{"compound": "CsGeO₂RbSe", "space_group": "C2/m, no. 12", "method": "r2SCAN+rVV10", "nearest-neighbour Ge–O distance [Å]": 1.72, "nearest-neighbour Ge–Se distance [Å]": 2.30, "nearest-neighbour Rb–O distance [Å]": 2.81, "nearest-neighbour Cs–O distance [Å]": 3.07}